ordered BiIn0.5Ga0.5O3 (R3) was studied in DFT-r2SCAN, where its ΔE_f equals -1.58 eV per atom. Within DFT-r2SCAN, H7LaNi2 (P6/mmm) is found to have a ρ of 5.60 g/cm³, an E_compound − E_competing phases of 140 meV atom⁻¹, an atomisation energy per atom of 3.24 eV per atom and a DOS at the Fermi level of 0.15 per eV per atom. NaNiF3 (Cmcm) was studied in r²SCAN+rVV10, where its net magnetization equals 0.00 μB/atom. Experimentally, NaNiF3 (phase not stated) has a saturation moment per atom of 0.0118 μB (in a saturating field, 77 K, weak ferromagnetic moment of canted antiferromagnet). Within PBE+D3(BJ), HLiO (Pmc21) (remark: doubtful) is found to have a harmonic average of the effective mass of holes over crystal directions of 2.276 m₀. Within PET-OMAD-S (machine-learned potential), RuSi2W (Fm-3m) is found to have a volume per atom of 13.2 Å³/atom. AsO11PU2 (I-4m2) was studied in DFT-r2SCAN, where its ρ equals 4.35 g/cm³ and its atomisation energy per atom equals 5.80 eV per atom. Within DFT-r2SCAN, Mg3SmTl2 (C2/m) is found to have a ρ of 7.18 g/cm³, an E_compound − E_competing phases of -17 meV atom⁻¹ and a DOS at the Fermi level of 0.33 per eV per atom. Au3BrRb4 (Im-3m) was studied in r²SCAN+rVV10, where its calculated Kane energy at the minimum direct band gap equals 6.76 eV and its calculated absorption onset relative to the band gap equals 0.03 eV. Within DFT-r2SCAN, BaHf2O6Ra (P4/mmm) is found to have a ρ of 9.16 g/cm³, an E_compound − E_competing phases of 0 meV atom⁻¹ and an atomisation energy per atom of 6.94 eV per atom. Within DFT-HSE06, Ba3In2O9W (P-3m1) is found to have a net magnetization of 0.00 μB/atom. F2FeGaO2 (I41md) was studied in r²SCAN+U, where its ρ equals 5.01 g/cm³. Within PBEsol+DMFT at 600 K with a fixed double counting, paramagnetic, Co3YZn2 (P6/mmm) (double counting: fixed, kelvin: 600) is found to have a DMFT gap in the paramagnetic phase of 0.0 eV, a correlation-induced mass enhancement calculated with DMFT of 2.2, a DMFT-calculated electronic heat capacity coefficient per f.u. of 65.1 mJ/(mol K²), a largest persistent on-site moment along one axis in the paramagnetic DMFT solution of 0.7 μ_B and a maximum root-mean-square z component of the instantaneous local moment in DMFT of 1.51 μ_B. Within DFT-PBEsol, Ga2SbN (P-4m2) is found to have a volume per atom of 18.8 Å³/atom. Within DFT-r2SCAN, the (0001) facet of CS2W2 (P63/mmc) is found to have a work function Φ of 5.13 eV. Within DFT (LDA), rock-salt BrNa (Fm-3m) is found to have a conduction-band effective mass of 0.30 m₀. Within DFT (LDA), the (10-10) facet of OTi (P-62m) (11.4 Å thick film) is found to have an electronic density of states near the Fermi level (within about 0.2 eV) of 0.583 states/eV per atom. The (100) facet of B1 SbY was studied in r²SCAN+rVV10, where its surface energy σ equals 0.74 J/m2. Within DFT-r2SCAN, Cu2F11K7 (Amm2) is found to have a ΔE_f of -2.60 eV per atom. Cd4KP3 (R-3m) was studied in DFT-r2SCAN (remark: without LO-TO splitting), where its highest optical phonon frequency at Γ equals 270 cm^-1. ordered Cd0.5Hg0.5Te (P3m1) was studied in Stillinger-Weber (force field), where its volume per atom equals 33.8 Å³/atom. Within DFT-r2SCAN, M'-type LuO4Ta (uniaxial strain ∥ [010]: +1%) is found to have a harmonic average of the effective mass of holes over crystal directions of 1.799 m₀, a strain-induced change in total energy of 0.359 meV atom⁻¹ and a σ (uniaxial, tension positive) of 0.865 GPa. wurtzite CdSe (P63mc) was studied in DFT-PBEsol (remark: without LO-TO splitting), where its highest optical phonon frequency at Γ equals 185 cm^-1. Nd3TmO6 (P3m1) was studied in DFT-r2SCAN (remark: 4f moments left out), where its net magnetization equals 0.00 μB/atom. α-Li2O was studied in DFT-PBE, where its conduction-band effective mass equals 0.62 m₀.